Calculated properties

orthorhombic Bi₂O₂S (space group No. 58), free holes | HSE06+SOC | peak relaxation-time-normalized power factor at 300 K: 23 ×10¹⁰ W/(m K² s) | peak relaxation-time-normalized power factor at 600 K: 73 ×10¹⁰ W/(m K² s) | peak relaxation-time-normalized power factor at 900 K: 110 ×10¹⁰ W/(m K² s)
tetragonal Ag₄Se (space group No. 87) | DFT-r2SCAN | ω_p: 3.30 eV | rms band velocity at the Fermi level: 7.92 ×10⁵ m/s | figure of merit ρ_0λ: 36.7 ×10⁻¹⁶ Ω m² | minimum plasma frequency: 2.70 eV | maximum plasma frequency: 3.56 eV | ρ × λ (best axis): 31.4 ×10⁻¹⁶ Ω m²
trigonal CoCuAl₄ (space group No. 156), neutral antisite Cu on the Al sublattice (next to 6 Al, 3 Co and 3 Cu), 24-atom simulation cell, with respect to the elemental phases | DFT-HSE06 (remark: doubtful: it includes the strain energy of another functional's geometry) | ΔE_f: 0.16 eV
hexagonal Ba₃Ru₂TaO₉ (space group No. 194) | DFT-r2SCAN | formation energy: -2.53 eV per atom
tetragonal EuYb₂SbBr₃ (space group No. 123) | r²SCAN+rVV10 | saturation magnetization: 0.36 T | electron spin polarisation at ε_F: 65 %
SnGe7Te8 (space group R3m) | HSE06 with spin-orbit coupling | offset of the smallest direct gap above the band gap from the HSE06 hybrid functional with spin-orbit interaction: 0.00 eV
rhombohedral TiMoB₂C (space group No. 160) | DFT-PBEsol | mass density: 6.49 g/cc | energy relative to competing phases: 137 meV per atom | DOS at the Fermi level: 0.54 per eV per atom
triclinic SrIn₂UBr₈ (space group No. 2) | r²SCAN+U shifted to the HSE06 gap | n_∞: 1.90 | high-frequency dielectric constant ε_∞: 3.62 | real part of the complex refractive index at 589 nm: 2.02 | long-wavelength birefringence: 0.104 | Δn(589 nm): 0.222 | direct absorption onset at α = 1 μm⁻¹: 2.20 eV